First-principles data

compound; space group; case; theory; remark; result
intermetallic TiIrBi; F-43m; -; PET-OMAD-S (machine-learned potential); without LO-TO splitting; highest phonon wavenumber at q = 0 (without LO–TO splitting) 195 cm-1
intermetallic Pd3Pt2Au3; Immm; -; r²SCAN; -; "distance between the nearest palladium and gold atoms 2.80 Å; shortest Pt–Pt bond length 2.80 Å"
3R-silver ferrite; -; at 600 K; r2SCAN+U; -; "frequency at which the normalised accumulated lattice thermal conductivity for 100 nm crystallites reaches 50% 120 cm-1; frequency at which the normalised accumulated lattice thermal conductivity for 100 nm crystallites reaches 90% 285 cm-1"
intermetallic PrPdSn; Pnma; -; r²SCAN; 4f levels left out; calculated band gap with SOC 0.00 eV
intermetallic WCo3Ni4; I4/mmm; -; r²SCAN; -; calculated band gap 0.0 eV
MnH2Br4; P-1; -; r2SCAN+U+rVV10; -; "magnitude of the H quadrupole coupling constant 0.101 MHz; highest nuclear quadrupole resonance frequency of hydrogen 0.077 MHz"
magnesium cadmium oxide MgCdO2; R3m; -; r²SCAN; -; "phonon frequency ω of the mode with the highest Raman intensity 88 cm-1; area % of the strongest Raman peak 58; Raman efficiency dS/dΩ of the most intense line 280 ×10⁻⁹ per cm per sr; Raman scattering efficiency dS/dΩ summed over all modes 470 ×10⁻⁹ per cm per sr; average ion-clamped dielectric constant 3.99"
NaZnSiO3(OH); P212121; -; r²SCAN; -; "magnitude of the Zn quadrupole coupling constant 9.06 MHz; highest nuclear quadrupole resonance frequency of zinc 2.65 MHz; principal EFG component Vzz at the H site 2.40 ×10²¹ V/m²; H-site field-gradient asymmetry parameter 0.07; magnitude of the H quadrupole coupling constant 0.166 MHz; highest nuclear quadrupole resonance frequency of hydrogen 0.127 MHz"